HSE06 gives LiAs3O8 [P21/c] a calculated least direct gap of 3.01 eV and a calculated band gap with spin-orbit coupling of 3.01 eV.